DFT results

compound & space group & theory & result \\
\hline
InGaS$_3$ (indium gallium sulfide) & R3c & DFT-PBEsol & volume of the conventional unit cell (hexagonal axes) 595.6 Å³; number of formula units Z 6 \\
KAgGaBO4 & I-4 & SevenNet-l3i5 (machine-learned potential) & unit cell volume (16 atoms) 197.8 Å³ \\
Ag-Pd-Sn compound Ag$_3$Pd$_3$Sn$_2$ & P-6m2 & DFT (r2SCAN) & cell volume (Z = 1) 138.2 Å³ \\
Si & C2/m & PET-OMAD-S (machine-learned potential) & unit cell volume (16 atoms) 333.2 Å³; volume per atom 20.82 Å³ \\
BiGa & Fm-3m & vdW-DF-C09 & cell volume 210.9 Å³; number of formula units Z 4 \\
Pt$_3$Se$_2$S$_6$ & P1 & DFT-PBEsol & conventional cell volume (11 atoms) 197.2 Å³ \\
Zn$_2$Si (zinc silicide) & Fm-3m & PET-MAD-S 1.6 (machine-learned potential) & unit cell volume 202.6 Å³; number of formula units Z 4; volume per atom 16.88 Å³ \\
Be(NO3)F & R3 & r²SCAN+rVV10 & conventional cell volume (hexagonal axes, Z = 9) 853.2 Å³; volume per atom 15.80 Å³ \\